intermetallic ZrIrPtCu (space group Pmmm); DFT-r2SCAN; magnetic moment per formula unit 0.00 μB
Yb2Tl (space group P63/mmc); DFT-r2SCAN (remark: the magnetic order is undecided); magnetic moment per formula unit 0.27 μB
cesium potassium titanium fluoride (Cs2KTiF6) (space group Fm-3m); MS-PBEl; magnetic moment per formula unit 1.0 μB
hafnium zirconium niobium carbide (HfZr8Nb7C16) (space group P-1); DFT-r2SCAN; magnetic moment per formula unit 0.00 μB
CaICl (space group P4/nmm); DFT-r2SCAN; magnetic moment per formula unit 0.00 μB
Cs2CoSiO4 (space group Cmc21); DFT-PBE; magnetic moment per formula unit 0.00 μB
zirconium gallium silicide (ZrGaSi2) (space group Cmcm); DFT-r2SCAN; magnetic moment per formula unit 0.00 μB
Fe3GaC2 (space group P63/mmc); DFT-r2SCAN (remark: another spin order may be lower); magnetic moment per formula unit 3.79 μB
Sr2NiPtO6 (space group P21/c); r2SCAN+U; magnetic moment per formula unit 4.0 μB
BaBON (space group P2_1/c); DFT-HSE06; magnetic moment per formula unit 0.00 μB
intermetallic CoCu2Ni (space group C2/m); DFT-HSE06 (remark: another spin order may be lower); magnetic moment per formula unit 2.88 μB
cesium nickel arsenide (CsNi2As2) (space group I4/mmm); r2SCAN+rVV10; magnetic moment per formula unit 0.00 μB
palladium boride (Pd7B3) (space group P6_3mc); r2SCAN+rVV10; magnetic moment per formula unit 0.00 μB
cesium samarium cadmium telluride (CsSmCdTe3) (space group Cmcm); HSE06+D3 (remark: 4f moments left out); magnetic moment per formula unit 0.00 μB
Zn2SiSe4 (space group I-4); r2SCAN+rVV10; magnetic moment per formula unit 0.00 μB
θ-Al2O3; DFT-r2SCAN; magnetic moment per formula unit 0.00 μB